Computed values

| compound | functional | remark | Kubo-Greenwood resistivity at 300 K [μΩ cm] |
|---|---|---|---|
| amorphous Zr$_{0.79}$Nb$_{0.21}$ | r²SCAN | a learned potential made the glass; some cells are partly ordered | 136 |
| amorphous Ta$_{0.62}$Si$_{0.38}$ | r²SCAN | a learned potential made the glass | 195 |
| amorphous Ti42N36Zr22 | r²SCAN | a learned potential made the glass | 252 |
| amorphous Ti$_{0.7}$Ca$_{0.24}$W$_{0.06}$ | r²SCAN | a learned potential made the glass; the alloy has partly unmixed | 214 |